compound & symmetry & functional & result \\
\hline
SrGaF6 & R-3m & DFT (r2SCAN) & nearest neighbours (Ga–F) 1.88 Å; nearest neighbours (Sr–F) 2.58 Å \\
high-temperature Ba3Y(BO3)3 & - & DFT (r2SCAN) & nearest neighbours (B–O) 1.37 Å; nearest neighbours (Y–O) 2.24 Å; nearest neighbours (Ba–O) 2.67 Å \\
LiBaGdO3 & Cmcm & DFT (r2SCAN) & nearest neighbours (Li–O) 1.89 Å; nearest neighbours (Gd–O) 2.31 Å; nearest neighbours (Ba–O) 2.76 Å \\
TiMn3Co4 & Im-3m & DFT (r2SCAN) & nearest neighbours (Mn–Co) 2.50 Å; nearest neighbours (Ti–Co) 2.50 Å \\
CaNb(BO3)2 & R-3 & DFT (r2SCAN) & nearest neighbours (B–O) 1.38 Å; nearest neighbours (Nb–O) 2.06 Å; nearest neighbours (Ca–O) 2.38 Å \\
PdF2 (palladium difluoride) & P2_1/c & DFT (r2SCAN) & nearest neighbours (Pd–F) 1.98 Å \\
Ca2Ni4SbAs3 & P-4m2 & DFT (r2SCAN) & nearest neighbours (Ni–As) 2.33 Å; nearest neighbours (Ni–Sb) 2.48 Å; nearest neighbours (Ca–Ni) 3.10 Å \\
chalcopyrite magnesium silicon nitride & - & DFT (r2SCAN) & nearest neighbours (Si–N) 1.75 Å; nearest neighbours (Mg–N) 2.09 Å \\